Computed values

1. Hf5GaSb3 [No. 193]: DFT (r2SCAN) conventional cell volume (Z = 2) 367.6 Å³, volume per atom 20.42 Å³
2. C7H8N4Te [P21]: rVV10 (remark: doubtful: the cell isn't fully relaxed) conventional cell volume 438.0 Å³, number of formula units Z 2
3. V3Cu2 [No. 139]: PET-OMat-S (machine-learned potential) conventional cell volume (Z = 2) 128.9 Å³, volume per atom 12.89 Å³
4. In2GaAlP4 [No. 8]: GFN1-xTB (tight binding) conventional cell volume 380.8 Å³, number of formula units Z 2, volume per atom 23.80 Å³
5. Ni3Sn4 [No. 12]: DFT (LDA) conventional cell volume (14 atoms) 238.1 Å³
6. Ti2RhPtCuAgAl2 [No. 82]: hybrid DFT (HSE06) conventional cell volume 470.5 Å³, number of formula units Z 4
7. hexagonal close-packed Li: MEAM (force field) conventional cell volume (2 atoms) 42.52 Å³
8. ZrTi [P-6m2]: DFT (r2SCAN) conventional cell volume 123.2 Å³, number of formula units Z 3
9. SrTiO3 [R3m]: vdW-DF-cx+U (remark: doubtful) conventional cell volume (hexagonal axes) 182.1 Å³, number of atoms in the cell 15
10. In4Ga6ScAlN12 [No. 8]: MACE-MPA-0 (machine-learned potential) conventional cell volume 632.8 Å³, number of atoms in the cell 48
11. CsCl-type RhHf: hybrid DFT (HSE06) conventional cell volume (2 atoms) 34.44 Å³
12. Na3PO4 [No. 161]: DFT (r2SCAN) conventional cell volume (hexagonal axes) 586.1 Å³, number of atoms in the cell 48